Computed values

In4S3 [Pnnm] by TASK -> theoretical energy difference ΔEg between the smallest direct and fundamental band gaps in TASK 0.00 eV
SnCdCu2TeSe3 [Cm] by TASK -> theoretical energy difference ΔEg between the smallest direct and fundamental band gaps in TASK 0.00 eV
K7O2Cl3 [I4/mmm] by TASK -> theoretical energy difference ΔEg between the smallest direct and fundamental band gaps in TASK 0.00 eV
α-As2Se3 by TASK -> theoretical energy difference ΔEg between the smallest direct and fundamental band gaps in TASK 0.28 eV
Mg3As2 [P4_2/nmc] by TASK -> theoretical energy difference ΔEg between the smallest direct and fundamental band gaps in TASK 0.00 eV
Ag2ZnSnS4 [I-4] by TASK -> theoretical energy difference ΔEg between the smallest direct and fundamental band gaps in TASK 0.00 eV